Computed values

According to r2SCAN, Na4Sn [I4/m] has a modulus of rigidity of 8 GPa and a Young's modulus of 20 GPa.